crystal & space group & functional & remark & result \\
\hline
AsNaZn & P4/nmm, No. 129 & r2SCAN + SOC & The undoped crystal's own electrons and holes change the coefficient by 10 μV/K or more up to 10¹⁸ per cm³ at 900 K, and the second set's often at heavier doping and lower temperature too. Those values hang on the gap, and on giving electrons and holes the same relaxation time. r2SCAN usually makes a gap too narrow & intrinsic conductivity normalised by the relaxation time τ at 600 K 0.0017 ×10¹⁸ per Ω m s; intrinsic conductivity normalised by the relaxation time τ at 900 K 0.057 ×10¹⁸ per Ω m s \\
Be17Zr2 & R-3m, No. 166 & r2SCAN + SOC & The undoped crystal's own electrons and holes change the coefficient by 10 μV/K or more up to 10²¹ per cm³ at 300 K, up to 10²¹ at 600 K and up to 10²¹ at 900 K, and the second set's often at heavier doping and lower temperature too. Those values hang on the overlap, and on giving electrons and holes the same relaxation time & intrinsic conductivity normalised by the relaxation time τ at 300 K 330 ×10¹⁸ per Ω m s; intrinsic conductivity normalised by the relaxation time τ at 600 K 330 ×10¹⁸ per Ω m s; intrinsic conductivity normalised by the relaxation time τ at 900 K 340 ×10¹⁸ per Ω m s \\
CuGe2P3 & Cc, No. 9 & r2SCAN + SOC & The undoped crystal's own electrons and holes change the coefficient by 10 μV/K or more up to 10¹⁸ per cm³ at 300 K, up to 10¹⁹ at 600 K and up to 10²⁰ at 900 K, and the second set's often at heavier doping and lower temperature too. Those values, of which some even have their sign reversed, hang on the gap, and on giving electrons and holes the same relaxation time. r2SCAN usually makes a gap too narrow. HSE06 gives these bands a gap of 0.64 eV & undoped conductivity-to-relaxation-time ratio in the third most conductive principal direction at 300 K 0.025 ×10¹⁸ per Ω m s; undoped conductivity-to-relaxation-time ratio in the third most conductive principal direction at 600 K 0.41 ×10¹⁸ per Ω m s; undoped conductivity-to-relaxation-time ratio in the third most conductive principal direction at 900 K 1.4 ×10¹⁸ per Ω m s \\
Ba4In6O13 & Iba2 & r2SCAN + SOC & The undoped crystal's own electrons and holes change the coefficient by 10 μV/K or more up to 10¹⁸ per cm³ at 900 K, and the second set's often at heavier doping and lower temperature too. Those values hang on the gap, and on giving electrons and holes the same relaxation time. r2SCAN usually makes a gap too narrow. HSE06 gives these bands a gap of 1.65 eV & intrinsic conductivity normalised by the relaxation time τ at 600 K 0.00083 ×10¹⁸ per Ω m s; intrinsic conductivity normalised by the relaxation time τ at 900 K 0.023 ×10¹⁸ per Ω m s \\
Bi2ClHoO4 & P4/mmm, No. 123 & r2SCAN + SOC & - & intrinsic conductivity normalised by the relaxation time τ at 900 K 0.00017 ×10¹⁸ per Ω m s \\